Calculated properties

DFT-r2SCAN run on orthorhombic cerium silver germanide (Ce3Ag4Ge4) in #71 finished: occupation n_5d per Ce atom = 2.2, DOS-weighted average of E − E_F over occupied Ce 5d states = -2.40 eV, occupation n_4f per Ce atom = 1.2, DOS-weighted average of E − E_F over occupied Ce 4f states = -0.31 eV, occupation n_4d per Ag atom = 9.7, DOS-weighted average of E − E_F over occupied Ag 4d states = -5.15 eV
DFT-r2SCAN run on orthorhombic sodium niobium sulfide (Na3NbS4) in #43 finished: occupation n_4d per Nb atom = 3.8, occupation n_3p per S atom = 4.8, band center ε_3p − E_VBM of occupied S states = -1.45 eV